DFT (r2SCAN) predicts that La3CuAl in C2/m has an Im ε$_{inter}$ at ħω = 0.5 eV of 81, an Im ε$_{inter}$ at ħω = 0.75 eV of 63, an Im ε$_{inter}$ at ħω = 1 eV of 47, an Im ε$_{inter}$ at ħω = 1.25 eV of 34, an Im ε$_{inter}$ at ħω = 1.5 eV of 29 and an Im ε$_{inter}$ at ħω = 2 eV of 21. DFT (r2SCAN) gives orthorhombic Y$_{2}$CuGaGe$_{2}$ in Pmm2, No. 25 an Im ε$_{inter}$ at ħω = 3 eV of 12 and an Im ε$_{inter}$ at ħω = 5 eV of 9.5. DFT (r2SCAN) gives cubic LaMg$_{2}$Al in F$\bar{4}$3m, No. 216 an Im ε$_{inter}$ at ħω = 3 eV of 12 and an Im ε$_{inter}$ at ħω = 5 eV of 6.9. DFT (r2SCAN) predicts that NbPd9Bi2 in P4/mmm has an Im ε$_{inter}$ at ħω = 3 eV of 17 and an Im ε$_{inter}$ at ħω = 5 eV of 7.9.